DFT results

## hexagonal Hf3Zr3MnSn2 in P-62m, hexagonal
DFT (r2SCAN) results
formation energy from the elements: -0.30 eV per atom